V3Mn8In in P3m1 | DFT-r2SCAN | d_NN(Mn–Mn) 2.42 Å | minimum vanadium–manganese bond distance d_min 2.80 Å | d_NN(V–V) 2.88 Å | minimum manganese–indium bond distance d_min 2.94 Å
tetragonal ordered CaAu2In0.5Al1.5 in #115 | DFT-r2SCAN | minimum gold–aluminum bond distance d_min 2.49 Å | minimum gold–indium bond distance d_min 2.72 Å | minimum calcium–gold bond distance d_min 3.33 Å
orthorhombic TaNb12Sn3 in #47 | DFT-r2SCAN | d_NN(Nb–Nb) 2.55 Å | minimum tantalum–niobium bond distance d_min 2.91 Å | minimum niobium–tin bond distance d_min 2.96 Å
monoclinic InNb3Te3 in #11 | r²SCAN+rVV10 | d_NN(Nb–Nb) 2.68 Å | minimum niobium–tellurium bond distance d_min 2.81 Å | minimum indium–tellurium bond distance d_min 3.27 Å
C12H11NO3 in Pc | r²SCAN+rVV10 | minimum hydrogen–oxygen bond distance d_min 1.02 Å | minimum carbon–hydrogen bond distance d_min 1.08 Å | minimum hydrogen–nitrogen bond distance d_min 1.08 Å | minimum carbon–oxygen bond distance d_min 1.26 Å | d_NN(C–C) 1.38 Å
triclinic C28H22CuN8O6 in #2 | r²SCAN+rVV10 | minimum oxygen–hydrogen bond distance d_min 0.98 Å | minimum nitrogen–hydrogen bond distance d_min 1.03 Å | minimum carbon–hydrogen bond distance d_min 1.08 Å | minimum carbon–oxygen bond distance d_min 1.25 Å | minimum carbon–nitrogen bond distance d_min 1.33 Å | d_NN(C–C) 1.38 Å
cubic LaYZnIn in #216 | DFT-r2SCAN | minimum lanthanum–indium bond distance d_min 3.27 Å | minimum lanthanum–zinc bond distance d_min 3.27 Å | minimum yttrium–zinc bond distance d_min 3.27 Å
orthorhombic Ag2GeTe2S in #36 | r²SCAN+rVV10 | minimum germanium–sulfur bond distance d_min 2.31 Å | minimum silver–sulfur bond distance d_min 2.52 Å | minimum germanium–tellurium bond distance d_min 2.54 Å
Y4RhSnGe4 in C2/m | DFT-r2SCAN | minimum rhodium–germanium bond distance d_min 2.46 Å | d_NN(Ge–Ge) 2.63 Å | minimum tin–germanium bond distance d_min 2.87 Å | minimum yttrium–germanium bond distance d_min 2.92 Å
MnTa2O6 in P2/c | r²SCAN+U | minimum tantalum–oxygen bond distance d_min 1.84 Å | minimum manganese–oxygen bond distance d_min 2.10 Å
tetragonal Co2WAl in #123 | DFT-r2SCAN | minimum cobalt–aluminum bond distance d_min 2.47 Å | minimum cobalt–tungsten bond distance d_min 2.61 Å
ZrMn4Si2 in P42/mnm | DFT-r2SCAN | minimum manganese–silicon bond distance d_min 2.40 Å | minimum zirconium–silicon bond distance d_min 2.87 Å
hexagonal Mg3Ir3Zn2B in #189 | DFT-r2SCAN | minimum iridium–boron bond distance d_min 2.25 Å | minimum magnesium–zinc bond distance d_min 2.62 Å
rhombohedral LaEuTe2 in #166 | r²SCAN+rVV10 | minimum europium–tellurium bond distance d_min 3.22 Å | minimum lanthanum–tellurium bond distance d_min 3.24 Å
orthorhombic Cu6Zn6In in #71 | DFT-r2SCAN | d_NN(Cu–Cu) 2.46 Å | minimum copper–zinc bond distance d_min 2.48 Å | d_NN(Zn–Zn) 2.57 Å | minimum zinc–indium bond distance d_min 2.89 Å
La3Y4Te8 in C2/m | r²SCAN+rVV10 | minimum yttrium–tellurium bond distance d_min 3.07 Å | minimum lanthanum–tellurium bond distance d_min 3.14 Å
Ti3Te in Pm-3n | DFT-r2SCAN | d_NN(Ti–Ti) 2.59 Å | minimum titanium–tellurium bond distance d_min 2.90 Å
MgZr6Te2 in P-62m | DFT-r2SCAN | minimum magnesium–zirconium bond distance d_min 2.76 Å | minimum zirconium–tellurium bond distance d_min 2.93 Å
monoclinic CaSiN2 in #14 | DFT-r2SCAN | minimum silicon–nitrogen bond distance d_min 1.71 Å | minimum calcium–nitrogen bond distance d_min 2.36 Å
hexagonal Cs4I2O9 in #194 | DFT-r2SCAN | minimum iodine–oxygen bond distance d_min 1.81 Å | minimum cesium–oxygen bond distance d_min 2.87 Å
hexagonal Ba2Ir12Si7 in #174 | DFT-r2SCAN | minimum iridium–silicon bond distance d_min 2.28 Å | minimum barium–silicon bond distance d_min 3.14 Å
rhombohedral Mg3Zn8Ga in #160 | DFT-r2SCAN | d_NN(Zn–Zn) 2.56 Å | minimum magnesium–zinc bond distance d_min 2.99 Å | minimum zinc–gallium bond distance d_min 2.99 Å
rhombohedral CaPtAl4Ge2 in #166 | DFT-r2SCAN | minimum platinum–aluminum bond distance d_min 2.55 Å | minimum aluminum–germanium bond distance d_min 2.56 Å | minimum calcium–germanium bond distance d_min 3.04 Å
tetragonal Hf5BN4 in #87 | DFT-r2SCAN | minimum hafnium–nitrogen bond distance d_min 2.26 Å | minimum hafnium–boron bond distance d_min 2.28 Å
monoclinic PbTh(AsO4)2 in #12 | DFT-r2SCAN | minimum arsenic–oxygen bond distance d_min 1.65 Å | minimum thorium–oxygen bond distance d_min 2.27 Å | minimum lead–oxygen bond distance d_min 2.52 Å
Li2IrF6 in P42/mnm | DFT-r2SCAN | minimum iridium–fluorine bond distance d_min 1.93 Å | minimum lithium–fluorine bond distance d_min 1.99 Å
RhGe4 in P3121 | DFT-r2SCAN | minimum rhodium–germanium bond distance d_min 2.52 Å | d_NN(Ge–Ge) 2.57 Å
orthorhombic Mn3Fe13 in #38 | DFT-r2SCAN | d_NN(Fe–Fe) 2.41 Å | d_NN(Mn–Mn) 2.49 Å
orthorhombic Sr2GaTiS5 in #36 | DFT-r2SCAN | minimum gallium–sulfur bond distance d_min 2.22 Å | minimum titanium–sulfur bond distance d_min 2.35 Å | minimum strontium–sulfur bond distance d_min 2.99 Å
KSnP in P63mc | r²SCAN+rVV10 | minimum tin–phosphorus bond distance d_min 2.63 Å | minimum potassium–phosphorus bond distance d_min 3.20 Å
CsLiNpCl6 in P-31c | r²SCAN+U | minimum lithium–chlorine bond distance d_min 2.60 Å | minimum neptunium–chlorine bond distance d_min 2.62 Å | minimum cesium–chlorine bond distance d_min 3.49 Å
LaAgAl in P-62m | DFT-r2SCAN | minimum silver–aluminum bond distance d_min 2.77 Å | minimum lanthanum–silver bond distance d_min 3.14 Å